r²SCAN+rVV10 gives MnCuTeSe in R3m an energy of formation of -0.42 eV per atom.

r²SCAN+rVV10 gives amorphous B2O3-ZnO-SiO2 (27.3 mol% SiO2 and 24.2 mol% B2O3, balance ZnO) (remark: a learned potential made the glass) a density of 3.307 g/cm³, a Young's modulus of 56.488 GPa, a mean coordination of the cations of 3.772, a mean bond length of 1.700 Å and a formation energy of -2.328 eV/atom.

DFT-r2SCAN predicts that Fe2KS3 in Cmcm (at 300 K) has a frequency below which heat is carried in 100 nm grains (50%) of 91 cm-1 and a frequency below which heat is carried in 100 nm grains (90%) of 205 cm-1.

HISS gives YLaPdCu in F-43m a lowest optical phonon at the zone centre (negative if imaginary) of 50.22 cm⁻¹.

DFT-r2SCAN gives 12R-AlNaCs2F6 a hole mass (in the ab plane) of 47 m_e.

DFT-r2SCAN predicts that CrLiAsO in Pmma has a site moments (Cr) of 1.89 μB, a site moments (As) of -0.23 μB and a site moments (O) of 0.03 μB.

DFT-r2SCAN predicts that Rh2Ru in Immm has a density of 12.46 g/cm³, a mean distance to the nearest neighbour of 2.652 Å, a lattice constant a of 2.680 Å, a lattice constant b of 3.790 Å, a lattice constant c of 8.051 Å and a mean distance from the Ru site to its 12 nearest neighbours of 2.678 Å.

DFT-r2SCAN predicts that cubic aluminum fluoride has an electron Frohlich coupling of 3.21, an electron polaron binding of 269 meV, an electron polaron mass of 1.1 m_e, a hole Frohlich coupling of 7.87 and a mean longitudinal polar phonon of 80 meV.

DFT-r2SCAN gives ZnRuZrSc in P4mm an absorption of a small sphere in water (400 to 700 nm) of 14 μm²/μm³ and an absorption of a small sphere in water (700 to 1350 nm) of 4.2 μm²/μm³.

r²SCAN with HSE06 band edges gives interstitial In in corundum-type indium oxide in R-3c (in the growth that favours it most) (remark: further charges may be stable) a formation energy with Fermi level at valence band top (charge +3) of -5.10 eV, a formation energy with Fermi level at valence band top (charge +2) of -2.53 eV and a formation energy with Fermi level at valence band top (charge 0) of 2.85 eV.

r²SCAN+U gives a neutral O vacancy in Sr2Ti6O13 in C2/m (site 2a at 0 0 0, O-rich) a change of net moment of 0.0 μB.

r²SCAN+rVV10 gives Sr2SiSe2S2 in P2_1/m a mean Bader basin volume (Sr) of 19.5 Å³, a mean Bader basin volume (Si) of 6.5 Å³, a mean Bader basin volume (Se) of 33.8 Å³ and a mean Bader basin volume (S) of 34.5 Å³.

HSE06+SOC gives electrons as charge carriers in AlInAg2Te4 in I-4 a highest power factor over relaxation time (with a coefficient of at least 100 microvolt per K, 300 K) of 1.3 ×10¹⁰ W/(m K² s), a highest power factor over relaxation time (with a coefficient of at least 100 microvolt per K, 600 K) of 4.4 ×10¹⁰ W/(m K² s) and a highest power factor over relaxation time (with a coefficient of at least 100 microvolt per K, 900 K) of 18 ×10¹⁰ W/(m K² s).

DFT-r2SCAN gives Al7BN8 in Cm a hole mass (along a) of 0.54 m_e, a hole mass (along b) of 3.5 m_e and a hole mass (normal to the ab plane) of 3.6 m_e.

DFT-r2SCAN predicts that ZnCu6Ge in P-6m2 has a states at the Fermi level of 0.29 per eV per atom.

mBJ gives SnC2N2Se2 in P-1 a hole mass (harmonic mean over directions) of 0.738 m_e.